With DFT-HSE06, we obtain for P migration by the interstitial mechanism in GeO2 (rutile, charge +5) (remark: r2SCAN's barrier changed by +0.40 eV from the smaller supercell to the larger, so it may not be converged in the cell's size; r2SCAN's value in the smaller cell, where this and the later corrections are taken, differs from the larger cell's by 0.40 eV; this method missed its lab check) a migration energy E_m parallel to [0 0 1] of 1.67 eV. With DFT-HSE06, we obtain for a random alloy of AlSb0.491As0.509 (space group F-43m) a calculated energy gap including spin-orbit interaction of 1.63 eV and a calculated bandgap bowing coefficient b of 0.72 eV. With DFT-r2SCAN, we obtain for Pb2(BO3)F (space group P63/m) an EFG V_zz (Pb) of -31.6 ×10²¹ V/m², an asymmetry parameter of the electric field gradient at Pb of 0.29, an EFG V_zz (B) of 2.75 ×10²¹ V/m², an asymmetry parameter of the electric field gradient at B of 0.05, an absolute value of eQV_zz/h at the boron nucleus of 2.70 MHz and a highest nuclear quadrupole resonance frequency of boron of 1.35 MHz. With rVV10, we obtain for TiZr2S3Se3 (space group P3m1) (remark: doubtful: the gap is so narrow that the bands may be inverted) a CBM effective mass of 0.89 m_e. Calculations on trigonal Se (10-10) on top of hexagonal ZnO (10-10) with r2SCAN+rVV10 with HSE06 band edges yield a valence band step from ZnO to Se of 0.761 eV and a conduction band step from ZnO to Se of -0.186 eV. Calculations on the β-In0.25Ga1.75O3/β-Al0.75In0.25GaO3 heterojunction grown on β-Ga2O3(−201) with a dielectric-dependent hybrid with spin–orbit coupling (remark: this method failed a lab check: barrier for holes) yield a valence band step from β-Al0.75In0.25GaO3 to β-In0.25Ga1.75O3 of 0.096 eV. Calculations on NiCu6Au12 (space group R-3) with DFT-r2SCAN yield a Ni 3d projected DOS at the Fermi level (states/eV per Ni atom) of 1.28, a Cu 3d projected DOS at the Fermi level (states/eV per Cu atom) of 0.093 and an Au 5d projected DOS at the Fermi level (states/eV per Au atom) of 0.090. With r2SCAN+U shifted to the HSE06 gap, we obtain for NiMoO4 (space group P21/c) a refractive index n at 22° from [100] (λ = 589 nm) of 2.15, a n (E ∥ b, λ = 589 nm) of 2.19 and a refractive index at 589 nm at 55° to the c axis of 2.21. Calculations on Bi3RuNb12O36 (space group P1) with DFT-r2SCAN yield a bulk modulus of 76 GPa. Calculations on Ca3Sn2O7 (space group Cmc21) (temperature: 600 K) with DFT-r2SCAN yield a phonon thermal conductivity along the a axis of 2.5 W/(m·K), a lattice thermal conductivity along [010] of 2.8 W/(m·K) and a lattice thermal conductivity along [001] of 2.9 W/(m·K). With DFT-r2SCAN, we obtain for Y3Mg3Pd2Al (space group P-62m) a mean atomic volume of 22.4 Å³ per atom. With DFT-r2SCAN, we obtain for Ta2WZn (space group P4/mmm) an EFG V_zz (Ta) of -2.83 ×10²¹ V/m², an asymmetry parameter of the electric field gradient at Ta of 0.00, an absolute value of eQV_zz/h at the tantalum nucleus of 217 MHz, a highest nuclear quadrupole resonance frequency of tantalum of 46.4 MHz, an EFG V_zz (W) of 8.33 ×10²¹ V/m² and an asymmetry parameter of the electric field gradient at W of 0.00. Calculations on TiRu6Si5 (space group Cmmm) with DFT-r2SCAN yield a mean atomic volume of 12.6 Å³ per atom. With r2SCAN with the coupling to phonons, we obtain for TiCr2 (space group Fd-3m) a γ (r2SCAN, with SOC correction if any) of 4.04 mJ/(mol K²). Calculations on Heusler Ni2ZrIn (space group Fm-3m) with DFT-r2SCAN yield a number of 3d electrons per nickel atom in filled states of 8.9, a Ni 3d-band center vs. E_F (occupied states) of -1.94 eV, a number of 4d electrons per zirconium atom in filled states of 3.2, a Zr 4d-band center vs. E_F (occupied states) of -2.65 eV, a number of 5s electrons per indium atom in filled states of 1.2 and an In 5s-band center vs. E_F (occupied states) of -6.80 eV. Calculations on C18H14N2O2S2 (space group P21/c) with SevenNet-0+D3(BJ) (machine-learned potential) yield a bulk modulus of 18 GPa.